DFT results

- cinnabar-type HgTe, species: Pt, start: crystal: r2SCAN+D4 relative mass increase Δm/m_0 for the first Pt uptake step 49.5 %